First-principles data

hexagonal La₃AlTiS₇ (space group P6₃, no. 173) was studied in DFT (r2SCAN), where its mean electron mass equals 1.50 electron masses.
Within DFT (r2SCAN), monoclinic K₆H₅Cl (space group C2/m, no. 12) is found to have a mean electron mass of 1.00 electron masses.
triclinic C₄H₁₃N₃NiO₆V₂ (space group P-1, no. 2) was studied in r2SCAN+rVV10, where its mean electron mass equals 15.00 electron masses.
Within r2SCAN+rVV10, monoclinic C₇H₂BrCl₂N (space group P2₁/c, no. 14) is found to have a mean electron mass of 7.70 electron masses.
C13H16N2O2 (space group Cc) was studied in r2SCAN+rVV10, where its mean electron mass equals 3.70 electron masses.
cubic Rb₃AsSe₁₆ (space group Fd-3, no. 203) was studied in r2SCAN+rVV10, where its mean electron mass equals 1.90 electron masses.
orthorhombic SrYAgTe₂Se (space group Cmcm, no. 63) was studied in r2SCAN+rVV10, where its mean electron mass equals 0.58 electron masses.
Within r2SCAN+D3(BJ), orthorhombic SnH₃Cl (space group Cmc2₁, no. 36) is found to have a mean electron mass of 0.49 electron masses.
Sr2Sb2O2S3 (space group C2/m) was studied in DFT (r2SCAN), where its mean electron mass equals 0.42 electron masses.
Within DFT (PBEsol), rhombohedral LiLuS₂ (space group R-3m, no. 166) (under biaxial strain of -1.5% in the (0001) plane) is found to have a mean electron mass of 0.39 electron masses.
Within SG4, tetragonal KAgZn₂F₆ (space group P4/mmm, no. 123) is found to have a mean electron mass of 0.50 electron masses.
LiAgTlAlS4 (space group I-4) was studied in LMBJ, where its mean electron mass equals 0.52 electron masses.
monoclinic Ag₂VPO₆ (space group C2/m, no. 12) was studied in DFT (PBEsol) (remark: doubtful), where its mean electron mass equals 3.27 electron masses.
Within DFT-LDA, Ga4AlSb4As (space group Imm2) (remark: doubtful: the gap is so narrow that the bands may be inverted) is found to have a mean electron mass of 0.02 electron masses.
Within r2SCAN-L, triclinic Mg₂As₂O₇ (space group P-1, no. 2) is found to have a mean electron mass of 0.45 electron masses.
Within r2SCAN+rVV10, MgSO4·5H2O (space group P-1) is found to have a mean electron mass of 0.53 electron masses.